compound; symmetry; theory; result
Sn2TeSe6; P-31m; rev-vdW-DF2; "conventional cell volume 241.5 Å³; number of atoms in the cell 9; volume per atom 26.83 Å³"
PtNa2S2; Cmc21; r2SCAN+rVV10; "conventional cell volume 392.6 Å³; number of formula units Z 4"
Al4PAs2Sb; P-42m; PBEsol; conventional cell volume (8 atoms) 189.4 Å³
Cu2GdI5; I4/m; r2SCAN+rVV10; "conventional cell volume 541.0 Å³; number of formula units Z 2; volume per atom 33.81 Å³"
SrBa2Br4Cl2; Pm; r²SCAN; conventional cell volume (Z = 1) 280.9 Å³
AgCoMo6; Pm-3; PBEsol; "conventional cell volume 118.5 Å³; number of atoms in the cell 8; volume per atom 14.81 Å³"
AlB2P3; P3m1; r²SCAN; "conventional cell volume (6 atoms) 86.42 Å³; volume per atom 14.40 Å³"
Ta2PtPd; Cmmm; LAK; "conventional cell volume 134.2 Å³; number of atoms in the cell 8"
Rb2Te5; C2/m; MS1; conventional cell volume (14 atoms) 569.5 Å³
Ga2Al2SiO8; Cm; PBE; conventional cell volume (26 atoms) 269.2 Å³
W2Br3Cl3; Pmma; r2SCAN+U+rVV10; "conventional cell volume 442.2 Å³; number of atoms in the cell 16"
Al3CuRh; P-3m1; PBE; "conventional cell volume 154.1 Å³; number of formula units Z 2"
InZnF3; Pm-3m; vdW-DF-cx; conventional cell volume (5 atoms) 69.85 Å³
Ga3AlBSb5; Imm2; PBEsol; "conventional cell volume 528.0 Å³; number of atoms in the cell 20"
MoSeTe; P-6m2; LDA; "conventional cell volume (Z = 4) 266.0 Å³; volume per atom 22.16 Å³"
Ga2Co2Ba; I4/mmm; PET-OMat-S (machine-learned potential); "conventional cell volume (10 atoms) 206.0 Å³; volume per atom 20.60 Å³"
double perovskite cesium sodium iron chloride; Fm-3m; MS2; "conventional cell volume 1111 Å³; number of formula units Z 4"
C4H5N3O5; P-1; rVV10; conventional cell volume (Z = 2) 322.3 Å³
AgVZr; P4/nmm; r²SCAN; conventional cell volume (6 atoms) 106.9 Å³
Ga2In3P2As3; R3m; r²SCAN; "conventional cell volume (hexagonal axes) 753.1 Å³; number of formula units Z 3"
La3NpO6Cl3; P63/m; r2SCAN+U; conventional cell volume (Z = 2) 442.5 Å³
Ga6MnCo5Sr12As6O18; C222; r²SCAN; conventional cell volume (Z = 2) 1454 Å³
V3Ta3CN2; P3m1; PET-OMAD-S (machine-learned potential); "conventional cell volume 106.8 Å³; number of formula units Z 1"
Zr2V3Mo2; R-3m; r²SCAN; conventional cell volume (hexagonal axes, 21 atoms) 341.6 Å³